Computed values

Calculations on TaNb6Ru5 (space group Cmmm, No. 65) with r2SCAN yield a hull distance of 74 meV per atom, a cohesive energy per atom of 6.74 eV atom⁻¹, an electronic DOS g(E_F) of 0.92 per eV per atom, a bare linear specific-heat coefficient γ_b of 26.0 mJ/(mol K²), a ρ_calc of 10.71 g/cc and a formation energy with SOC of -0.242 eV atom⁻¹.

With r2SCAN, we obtain for TaNi4Ag (space group F-43m, No. 216) a hull distance of 99 meV per atom, a cohesive energy per atom of 5.03 eV atom⁻¹, an electronic DOS g(E_F) of 0.64 per eV per atom, a bare linear specific-heat coefficient γ_b of 9.00 mJ/(mol K²), a ρ_calc of 11.73 g/cc and a formation energy with SOC of -0.129 eV atom⁻¹.